Computed values

When Sn2ScNaF8 in P-1 is calculated with r2SCAN+rVV10, the field gradient Vzz (Na) is 2.45 ×10²¹ V/m², the field gradient's asymmetry (Na) is 0.45, the quadrupole coupling size (Na) is 6.17 MHz, the highest NQR line (Na) is 3.19 MHz, the field gradient Vzz (Sc) is 3.08 ×10²¹ V/m² and the field gradient's asymmetry (Sc) is 0.81.
When Au4Mg2SiGeS6Se2 in Cm is calculated with r2SCAN meta-GGA, the formation energy is -0.5 eV per atom.
When Va_P in MgSiAsP in Cc is calculated with r2SCAN with HSE06 band edges (remark: further charges may be stable), the emission width at 300 K (hole capture at charge 0) is 0.28 eV.
When Ti substituting for In (site 8 of 8) in In8PAs6Sb in Cm (1 in 16) is calculated with SCAN+rVV10, the net spin moment of the cell is 0.925 μB and the largest spin moment on one atom is 0.792 μB.